hybrid DFT (HSE06) gives Ba3 F1 In1 O4 in P-43m a calculated band gap of 4.21 eV.